We ran SevenNet-l3i5 (machine-learned potential) on NiCa2 (space group Cmcm) and found that its unit-cell volume (12 atoms) is 337.7 Å³.
We ran r2SCAN+rVV10 on Cu2BaTe2 (space group I4/mmm) and found that its unit cell volume is 253.6 Å³ and its number of formula units Z is 2.
We ran SevenNet-0 (machine-learned potential) on AlAu3Sr2Ge4 (space group P-4m2) and found that its volume of the unit cell (10 atoms) is 220.1 Å³.
We ran PBE on BaCa2NSb (space group P4/mmm) and found that its unit cell volume is 135.3 Å³ and its number of formula units Z is 1.
We ran r2SCAN on Ru2Si3 (space group I4/mmm) and found that its unit cell volume (Z = 2) is 128.9 Å³ and its volume per atom is 12.89 Å³.
We ran r2SCAN0 on LiCaAlF6 (space group P-31c) and found that its conventional cell volume is 204.8 Å³ and its number of atoms in the cell is 18.
When CeThBr7 (space group R3m) is calculated with r2SCAN+U, the unit cell volume (hexagonal axes) is 2665 Å³ and the number of formula units Z is 9.
We ran r2SCAN+rVV10 on BePb3S4 (space group I-42m) and found that its unit cell volume (Z = 2) is 453.7 Å³.
We ran r2SCAN on FeSi-type OsSi (space group P213) and found that its unit cell volume is 108.2 Å³, its number of formula units Z is 4 and its volume per atom is 13.52 Å³.
When Y5Sn3 (space group P63/mcm) is calculated with LDA, the cell volume V (16 atoms) is 428.0 Å³.
We ran r2SCAN+rVV10 on CsRbPbI6 (space group F-43m) and found that its unit cell volume is 1579 Å³ and its number of formula units Z is 4.
We ran r2SCAN on Ir2USi2 (space group P4/nmm) (remark: not the ground state; doubtful: the cell isn't fully relaxed) and found that its cell volume (10 atoms) is 167.8 Å³ and its volume per atom is 16.78 Å³.
When Sn6AgCu2 (space group C2/m) is calculated with PBEsol, the unit cell volume is 394.5 Å³, the number of atoms in the cell is 18 and the volume per atom is 21.92 Å³.
We ran r2SCAN+rVV10 on PtSnTiSe6 (space group Cm) and found that its unit cell volume (Z = 2) is 423.2 Å³.
When Ag12Cu2Zn (space group Immm) is calculated with r2SCAN, the unit cell volume is 489.8 Å³ and the number of formula units Z is 2.
When ordered ZnSe0.75Te0.25 (space group Cm) is calculated with PET-OMAD-S (machine-learned potential), the unit cell volume is 379.6 Å³ and the number of atoms in the cell is 16.